Computed values

GGA-PBEsol predicts that AcPd₅P₃ (space group #63) has a mean linear thermal expansion at 300 K in the full quasi-harmonic approximation by PBEsol of 12.9 10⁻⁶/K and a share of the other modes' expansion at 300 K that stiffening modes cancel, by PBEsol of 2 %.
PBEsol, fully quasi-harmonic predicts that Nb₃Ga₂ (space group #127) has a mean linear thermal expansion at 300 K in the full quasi-harmonic approximation by PBEsol of 7.4 10⁻⁶/K.
GGA-PBEsol predicts that Fe₄AlB₄ (space group #71) has a mean linear thermal expansion at 300 K in the full quasi-harmonic approximation by PBEsol of 6.4 10⁻⁶/K and a share of the positive part of the expansion at 300 K that modes with a negative Grüneisen parameter cancel, by PBEsol of 4 %.
GGA-PBEsol gives Tl2PbSb (space group P4/nmm) a mean linear thermal expansion at 300 K in the full quasi-harmonic approximation by PBEsol of 34.0 10⁻⁶/K and a share of the positive part of the expansion at 300 K that modes with a negative Grüneisen parameter cancel, by PBEsol of 0.0 %.
PBEsol, fully quasi-harmonic gives B1 YAs a mean linear thermal expansion at 300 K in the full quasi-harmonic approximation by PBEsol of 10.2 10⁻⁶/K.
PBEsol, fully quasi-harmonic predicts that LuTiN₂ (space group #166) has a mean linear thermal expansion at 300 K in the full quasi-harmonic approximation by PBEsol of 8.3 10⁻⁶/K.